Formula & Space group & Method & Cell volume (12 atoms) [Å³] \\
\hline
anatase TiO2 & I41/amd & RPBE & 143.9 \\